DFT results

| crystal | space group | system | method | remark | result |
|---|---|---|---|---|---|
| LaBiO2Te | I4mm, tetragonal | holes | HSE06 with spin–orbit coupling | - | highest power factor normalised by the relaxation time at room temperature 43 ×10¹⁰ W/(m K² s); highest power factor normalised by the relaxation time at 600 K 88 ×10¹⁰ W/(m K² s); highest power factor normalised by the relaxation time at 900 K 120 ×10¹⁰ W/(m K² s) |
| sodium cadmium chloride Na2CdCl4 | Pbam, orthorhombic | holes | HSE06 with spin–orbit coupling | - | highest power factor normalised by the relaxation time at room temperature 22 ×10¹⁰ W/(m K² s); highest power factor normalised by the relaxation time at 600 K 29 ×10¹⁰ W/(m K² s); highest power factor normalised by the relaxation time at 900 K 30 ×10¹⁰ W/(m K² s) |
| strontium rhodium tantalum oxide Sr4RhTaO8 | Cmmm, orthorhombic | n-type carriers | r²SCAN with spin–orbit coupling | - | maximum power factor per unit relaxation time (PF/τ) for Seebeck magnitudes ≥ 100 μV/K at 900 K 26 ×10¹⁰ W/(m K² s) |
| Mg2CdZn2S5 | I-4m2 | electrons | r²SCAN with spin–orbit coupling | - | highest power factor normalised by the relaxation time at room temperature 1.9 ×10¹⁰ W/(m K² s); highest power factor normalised by the relaxation time at 600 K 5.3 ×10¹⁰ W/(m K² s); highest power factor normalised by the relaxation time at 900 K 8.9 ×10¹⁰ W/(m K² s) |
| K2NaBP2 | C2/m | electrons | HSE06 with spin–orbit coupling | - | highest power factor normalised by the relaxation time at room temperature 13 ×10¹⁰ W/(m K² s); highest power factor normalised by the relaxation time at 600 K 24 ×10¹⁰ W/(m K² s); highest power factor normalised by the relaxation time at 900 K 29 ×10¹⁰ W/(m K² s) |
| magnesium cadmium zinc selenide Mg2CdZnSe4 | I-42m, tetragonal | n-type carriers | HSE06 with spin–orbit coupling | - | highest power factor normalised by the relaxation time at room temperature 1.7 ×10¹⁰ W/(m K² s); highest power factor normalised by the relaxation time at 600 K 4.6 ×10¹⁰ W/(m K² s); highest power factor normalised by the relaxation time at 900 K 8.2 ×10¹⁰ W/(m K² s) |
| barium yttrium zinc oxide BaY2ZnO5 | Pnma, orthorhombic | holes | HSE06 with spin–orbit coupling | - | highest power factor normalised by the relaxation time at room temperature 13 ×10¹⁰ W/(m K² s); highest power factor normalised by the relaxation time at 600 K 27 ×10¹⁰ W/(m K² s); highest power factor normalised by the relaxation time at 900 K 34 ×10¹⁰ W/(m K² s) |
| C4H14CdCl4N2 | P2_1/c, monoclinic | n-type carriers | r²SCAN with spin–orbit coupling | - | highest power factor normalised by the relaxation time at room temperature 5.0 ×10¹⁰ W/(m K² s); highest power factor normalised by the relaxation time at 600 K 12 ×10¹⁰ W/(m K² s); highest power factor normalised by the relaxation time at 900 K 19 ×10¹⁰ W/(m K² s) |
| NH4GaF4 | I4/mcm, tetragonal | holes | HSE06 with spin–orbit coupling | - | highest power factor normalised by the relaxation time at 600 K 21 ×10¹⁰ W/(m K² s); highest power factor normalised by the relaxation time at 900 K 23 ×10¹⁰ W/(m K² s) |
| potassium gold selenide KAuSe | Cmcm, orthorhombic | n-type carriers | HSE06 with spin–orbit coupling | - | maximum power factor per unit relaxation time (PF/τ) for Seebeck magnitudes ≥ 100 μV/K at 600 K 13 ×10¹⁰ W/(m K² s) |
| copper zinc aluminum selenide CuZn2AlSe4 | I-42m, tetragonal | n-type carriers | r²SCAN with spin–orbit coupling | - | highest power factor normalised by the relaxation time at room temperature 1.5 ×10¹⁰ W/(m K² s); highest power factor normalised by the relaxation time at 600 K 4.1 ×10¹⁰ W/(m K² s); highest power factor normalised by the relaxation time at 900 K 7.3 ×10¹⁰ W/(m K² s) |
| gallium telluride Ga2Te5 | I4/m, tetragonal | holes | r²SCAN with spin–orbit coupling | The undoped crystal's own electrons and holes change the coefficient by 10 μV/K or more up to 10¹⁸ per cm³ at 900 K, and the second set's often at heavier doping and lower temperature too. Those values hang on the gap, and on giving electrons and holes the same relaxation time. r2SCAN usually makes a gap too narrow. HSE06 gives these bands a gap of 1.44 eV | highest power factor normalised by the relaxation time at room temperature 34 ×10¹⁰ W/(m K² s); highest power factor normalised by the relaxation time at 600 K 56 ×10¹⁰ W/(m K² s); highest power factor normalised by the relaxation time at 900 K 66 ×10¹⁰ W/(m K² s) |
| lutetium bismuth oxide LuBiO3 | C2/c, monoclinic | n-type carriers | HSE06 with spin–orbit coupling | - | maximum power factor per unit relaxation time (PF/τ) for Seebeck magnitudes ≥ 100 μV/K at room temperature 3.6 ×10¹⁰ W/(m K² s); maximum power factor per unit relaxation time (PF/τ) for Seebeck magnitudes ≥ 100 μV/K at 600 K 14 ×10¹⁰ W/(m K² s) |
| Al2SeS2 | I4_1md, tetragonal | n-type carriers | r²SCAN with spin–orbit coupling | - | maximum power factor per unit relaxation time (PF/τ) for Seebeck magnitudes ≥ 100 μV/K at room temperature 2.5 ×10¹⁰ W/(m K² s); maximum power factor per unit relaxation time (PF/τ) for Seebeck magnitudes ≥ 100 μV/K at 600 K 6.9 ×10¹⁰ W/(m K² s); maximum power factor per unit relaxation time (PF/τ) for Seebeck magnitudes ≥ 100 μV/K at 900 K 15 ×10¹⁰ W/(m K² s) |
| palmierite-type Ba3Nb2O8 | - | n-type carriers | r²SCAN with spin–orbit coupling | - | highest power factor normalised by the relaxation time at room temperature 23 ×10¹⁰ W/(m K² s); highest power factor normalised by the relaxation time at 600 K 42 ×10¹⁰ W/(m K² s); highest power factor normalised by the relaxation time at 900 K 49 ×10¹⁰ W/(m K² s) |
| lithium aluminum nitride Li3AlN2 | Ia-3, cubic | holes | r²SCAN with spin–orbit coupling | - | highest power factor normalised by the relaxation time at room temperature 35 ×10¹⁰ W/(m K² s); highest power factor normalised by the relaxation time at 600 K 43 ×10¹⁰ W/(m K² s); highest power factor normalised by the relaxation time at 900 K 45 ×10¹⁰ W/(m K² s) |
| C9H6O7Sr | P-1, triclinic | holes | HSE06 with spin–orbit coupling | - | highest power factor normalised by the relaxation time at room temperature 9.1 ×10¹⁰ W/(m K² s); highest power factor normalised by the relaxation time at 600 K 11 ×10¹⁰ W/(m K² s); highest power factor normalised by the relaxation time at 900 K 10 ×10¹⁰ W/(m K² s) |
| Ag2MgGeS4 | Pmn2_1, orthorhombic | n-type carriers | r²SCAN with spin–orbit coupling | - | maximum power factor per unit relaxation time (PF/τ) for Seebeck magnitudes ≥ 100 μV/K at 600 K 5.2 ×10¹⁰ W/(m K² s); maximum power factor per unit relaxation time (PF/τ) for Seebeck magnitudes ≥ 100 μV/K at 900 K 10 ×10¹⁰ W/(m K² s) |
| AgSO3F | P2_1, monoclinic | n-type carriers | r²SCAN with spin–orbit coupling | - | highest power factor normalised by the relaxation time at 600 K 8.5 ×10¹⁰ W/(m K² s); highest power factor normalised by the relaxation time at 900 K 16 ×10¹⁰ W/(m K² s) |
| strontium beryllium oxide SrBe3O4 | P-62c, hexagonal | holes | r²SCAN with spin–orbit coupling | - | highest power factor normalised by the relaxation time at room temperature 15 ×10¹⁰ W/(m K² s); highest power factor normalised by the relaxation time at 600 K 33 ×10¹⁰ W/(m K² s) |
| tantalum oxide Ta2O5 | Pmma, orthorhombic | n-type carriers | r²SCAN with spin–orbit coupling | - | highest power factor normalised by the relaxation time at room temperature 7.8 ×10¹⁰ W/(m K² s); highest power factor normalised by the relaxation time at 600 K 24 ×10¹⁰ W/(m K² s); highest power factor normalised by the relaxation time at 900 K 44 ×10¹⁰ W/(m K² s) |
| Ga2Ti2O7 | P21/c | electrons | r²SCAN with spin–orbit coupling | - | highest power factor normalised by the relaxation time at room temperature 13 ×10¹⁰ W/(m K² s); highest power factor normalised by the relaxation time at 600 K 16 ×10¹⁰ W/(m K² s); highest power factor normalised by the relaxation time at 900 K 16 ×10¹⁰ W/(m K² s) |
| strontium gallium oxide SrGa2O4 | P2_1/c, monoclinic | n-type carriers | r²SCAN with spin–orbit coupling | - | highest power factor normalised by the relaxation time at room temperature 2.5 ×10¹⁰ W/(m K² s); highest power factor normalised by the relaxation time at 600 K 6.9 ×10¹⁰ W/(m K² s); highest power factor normalised by the relaxation time at 900 K 13 ×10¹⁰ W/(m K² s) |
| Zr6O11 | Pmm2 | holes | HSE06 with spin–orbit coupling | - | highest power factor normalised by the relaxation time at room temperature 4.1 ×10¹⁰ W/(m K² s); highest power factor normalised by the relaxation time at 600 K 7.7 ×10¹⁰ W/(m K² s); highest power factor normalised by the relaxation time at 900 K 12 ×10¹⁰ W/(m K² s) |
| copper magnesium tin telluride Cu2MgSnTe4 | I-4, tetragonal | n-type carriers | r²SCAN with spin–orbit coupling | The undoped crystal's own electrons and holes change the coefficient by 10 μV/K or more up to 10¹⁹ per cm³ at 300 K, up to 10¹⁹ at 600 K and up to 10²⁰ at 900 K, and the second set's often at heavier doping and lower temperature too. Those values hang on the gap, and on giving electrons and holes the same relaxation time. r2SCAN usually makes a gap too narrow. HSE06 gives these bands a gap of 0.54 eV | highest power factor normalised by the relaxation time at room temperature 4.6 ×10¹⁰ W/(m K² s); highest power factor normalised by the relaxation time at 600 K 15 ×10¹⁰ W/(m K² s); highest power factor normalised by the relaxation time at 900 K 26 ×10¹⁰ W/(m K² s) |
| ordered Hf0.75Zr0.25S2 | R-3m, rhombohedral | holes | r²SCAN with spin–orbit coupling | The undoped crystal's own electrons and holes change the coefficient by 10 μV/K or more up to 10¹⁸ per cm³ at 900 K, and the second set's often at heavier doping and lower temperature too. Those values hang on the gap, and on giving electrons and holes the same relaxation time. r2SCAN usually makes a gap too narrow. HSE06 gives these bands a gap of 1.69 eV | highest power factor normalised by the relaxation time at room temperature 15 ×10¹⁰ W/(m K² s); highest power factor normalised by the relaxation time at 600 K 36 ×10¹⁰ W/(m K² s); highest power factor normalised by the relaxation time at 900 K 62 ×10¹⁰ W/(m K² s) |
| Ag2CdSnTe3S | Cm, monoclinic | n-type carriers | HSE06 with spin–orbit coupling | - | highest power factor normalised by the relaxation time at room temperature 2.7 ×10¹⁰ W/(m K² s); highest power factor normalised by the relaxation time at 600 K 9.5 ×10¹⁰ W/(m K² s); highest power factor normalised by the relaxation time at 900 K 18 ×10¹⁰ W/(m K² s) |
| CdGa4Sb4S | R3m, rhombohedral | holes | r²SCAN with spin–orbit coupling | The undoped crystal's own electrons and holes change the coefficient by 10 μV/K or more up to 10¹⁸ per cm³ at 600 K and up to 10¹⁹ at 900 K, and the second set's often at heavier doping and lower temperature too. Those values, of which some even have their sign reversed, hang on the gap, and on giving electrons and holes the same relaxation time. r2SCAN usually makes a gap too narrow. HSE06 gives these bands a gap of 0.55 eV | highest power factor normalised by the relaxation time at room temperature 3.2 ×10¹⁰ W/(m K² s); highest power factor normalised by the relaxation time at 600 K 9.0 ×10¹⁰ W/(m K² s); highest power factor normalised by the relaxation time at 900 K 16 ×10¹⁰ W/(m K² s) |
| barium yttrium copper selenide BaYCuSe3 | Cmcm, orthorhombic | n-type carriers | HSE06 with spin–orbit coupling | - | highest power factor normalised by the relaxation time at room temperature 3.4 ×10¹⁰ W/(m K² s); highest power factor normalised by the relaxation time at 600 K 9.6 ×10¹⁰ W/(m K² s); highest power factor normalised by the relaxation time at 900 K 17 ×10¹⁰ W/(m K² s) |
| bismuth copper selenide BiCuSe2 | Pnma, orthorhombic | holes | r²SCAN with spin–orbit coupling | The undoped crystal's own electrons and holes change the coefficient by 10 μV/K or more up to 10¹⁹ per cm³ at 600 K and up to 10²⁰ at 900 K, and the second set's often at heavier doping and lower temperature too. Those values, of which some even have their sign reversed, hang on the gap, and on giving electrons and holes the same relaxation time. r2SCAN usually makes a gap too narrow | highest power factor normalised by the relaxation time at room temperature 8.8 ×10¹⁰ W/(m K² s); highest power factor normalised by the relaxation time at 600 K 27 ×10¹⁰ W/(m K² s); highest power factor normalised by the relaxation time at 900 K 42 ×10¹⁰ W/(m K² s) |
| Zn2Sn2Sb3As | C2, monoclinic | n-type carriers | HSE06 with spin–orbit coupling | - | maximum power factor per unit relaxation time (PF/τ) for Seebeck magnitudes ≥ 100 μV/K at room temperature 3.7 ×10¹⁰ W/(m K² s); maximum power factor per unit relaxation time (PF/τ) for Seebeck magnitudes ≥ 100 μV/K at 600 K 13 ×10¹⁰ W/(m K² s) |
| barium niobium oxide Ba4Nb2O9 | P-3m1, trigonal | holes | r²SCAN with spin–orbit coupling | - | highest power factor normalised by the relaxation time at room temperature 16 ×10¹⁰ W/(m K² s); highest power factor normalised by the relaxation time at 600 K 28 ×10¹⁰ W/(m K² s); highest power factor normalised by the relaxation time at 900 K 33 ×10¹⁰ W/(m K² s) |